Calculated properties

Task: estimate the HSE06 result for Cu6PtO8 (P2/m).
Answer: volume of the conventional unit cell 186.0 Å³ and number of formula units Z 1

Q: What does PBEsol give for 1T-PdSe2 (P-3m1)?
A: The volume of the conventional unit cell (3 atoms) is 57.49 Å³.

Q: What does vdW-DF3-opt1 give for monoclinic Pt₂Cu₂AsPS₄ (Cm)?
A: The volume of the conventional unit cell (Z = 2) is 338.9 Å³ and the volume per atom is 16.95 Å³.

Task: estimate the PET-OMat-S (machine-learned potential) result for orthorhombic MoNiP (Pnma).
Answer: volume of the conventional unit cell (Z = 4) 148.0 Å³ and volume per atom 12.33 Å³

Q: What does PBEsol give for CaSc2Pt3 (P4/mmm)?
A: The volume of the conventional unit cell (6 atoms) is 110.6 Å³.

Task: estimate the r2SCAN+U result for rhombohedral Mg₂Zn₃Ti₅O₁₅ (R3̄).
Answer: volume of the conventional unit cell (hexagonal axes) 1545 Å³ and number of atoms in the cell 150

Q: What does rVV10 give for h-boron nitride (P6₃/mmc)?
A: The volume of the conventional unit cell (Z = 2) is 36.58 Å³.

Task: estimate the SG4 result for orthorhombic HfTiS₄ (Imma).
Answer: volume of the conventional unit cell 484.8 Å³ and number of formula units Z 4

Task: estimate the r2SCAN result for pseudo-scheelite thallium pertechnetate.
Answer: volume of the conventional unit cell (Z = 4) 417.8 Å³ and volume per atom 17.41 Å³

Task: estimate the r2SCAN result for tetragonal LiCaFe₄As₄ (P4/mmm).
Answer: volume of the conventional unit cell 182.3 Å³ and number of atoms in the cell 10

Task: estimate the PET-OMat-S (machine-learned potential) result for V2Co3Cu3 (C2/m).
Answer: volume of the conventional unit cell (Z = 2) 184.5 Å³ and volume per atom 11.53 Å³

Task: estimate the SevenNet-0 (machine-learned potential) result for monoclinic Ru₂PtNiSi₄ (Pm).
Answer: volume of the conventional unit cell 110.2 Å³ and number of formula units Z 1

Task: estimate the r2SCAN+SOC result for rhombohedral Ca₂PtNi₃ (R3̄m).
Answer: volume of the conventional unit cell (hexagonal axes) 285.9 Å³, number of formula units Z 3 and volume per atom 15.88 Å³

Q: What does r2SCAN+rVV10 give for monoclinic HfSnS₄ (C2/m)?
A: The volume of the conventional unit cell (12 atoms) is 275.6 Å³ and the volume per atom is 22.97 Å³.

Task: estimate the WC result for MoSi2-type TaNi₂.
Answer: volume of the conventional unit cell 77.17 Å³ and number of formula units Z 2

Q: What does r2SCAN give for tetragonal TiV₅Mn₄ (P4/mmm)?
A: The volume of the conventional unit cell is 137.2 Å³, the number of atoms in the cell is 10 and the volume per atom is 13.72 Å³.

Q: What does r2SCAN+rVV10 give for Hg2Cd2ZnTe5 (I-4m2)?
A: The volume of the conventional unit cell is 665.6 Å³ and the number of formula units Z is 2.

Task: estimate the LDA result for hexagonal Al₂InGaO₆ (P6̄m2).
Answer: volume of the conventional unit cell (10 atoms) 107.2 Å³ and volume per atom 10.72 Å³

Q: What does PET-OMat-S (machine-learned potential) give for orthorhombic Sc₂Ni₂Pb (Immm)?
A: The volume of the conventional unit cell is 179.2 Å³ and the number of formula units Z is 2.

Task: estimate the r2SCAN result for tetragonal scandium niobate (P4/nbm).
Answer: volume of the conventional unit cell (Z = 2) 129.1 Å³ and volume per atom 10.76 Å³

Q: What does revTPSS give for rocksalt scandium nitride (Fm3̄m)?
A: The volume of the conventional unit cell (Z = 4) is 91.84 Å³.

Task: estimate the PBE+U result for orthorhombic LiNiSbO₄ (Imma).
Answer: volume of the conventional unit cell (28 atoms) 323.1 Å³

Task: estimate the PBEsol result for monoclinic ordered Mg₀.₇₅Cd₀.₂₅O (Cm).
Answer: volume of the conventional unit cell 391.8 Å³ and number of atoms in the cell 32

Task: estimate the MACE-MPA-0 (machine-learned potential) result for CaCu5-type YCo₅.
Answer: volume of the conventional unit cell 82.99 Å³ and number of atoms in the cell 6